Q: What does r2SCAN+rVV10 give for Si0.81Y0.14Al0.05O1.41N0.33 glass (remark: a learned potential made the glass; this method failed its lab check; its conductivities tend to be low)?
A: The κAF at 300 K is 0.868 W/(m·K) and the thermal diffusivity at 300 K is 0.451 mm²/s.

Task: estimate the r2SCAN+rVV10 result for Si0.63Y0.25Al0.12O1.25N0.37 glass (remark: a learned potential made the glass; this method failed its lab check; its conductivities tend to be low).
Answer: κAF at 300 K 0.884 W/(m·K) and thermal diffusivity at 300 K 0.423 mm²/s

Task: estimate the r2SCAN+rVV10 result for Hf0.92Si0.08O1.56N0.3 glass (remark: a learned potential made the glass; this method failed its lab check; its conductivities tend to be low).
Answer: κAF at 300 K 0.815 W/(m·K) and thermal diffusivity at 300 K 0.326 mm²/s

Q: What does r2SCAN+rVV10 give for Te45Ge40Se15 glass (remark: a learned potential made the glass; this method failed its lab check; its conductivities tend to be low)?
A: The κAF at 300 K is 0.148 W/(m·K) and the thermal diffusivity at 300 K is 0.116 mm²/s.